DFT results

Task: estimate the DFT (r2SCAN) result for a hole trapped by its own lattice distortion in MgSiAsP (space group I212121) (remark: no self-trapped carrier was found).
Answer: trapping energy E_trap 0.00 eV

Task: estimate the r2SCAN+rVV10 result for an electron trapped by its own lattice distortion in Ag2SnSe2S (space group Cmc21) (remark: no self-trapped carrier was found).
Answer: trapping energy E_trap 0.00 eV

Task: estimate the DFT (r2SCAN) result for a hole trapped by its own lattice distortion in CuInSeS (space group Cc) (remark: no self-trapped carrier was found).
Answer: trapping energy E_trap 0.00 eV

Q: What does r2SCAN+rVV10 give for a self-trapped hole in Ba3S4I2 (space group C2/c)?
A: The trapping energy E_trap is 0.36 eV, the level energy relative to the VBM (E − E_VBM) is 0.92 eV and the distortion energy E_dist is 0.56 eV.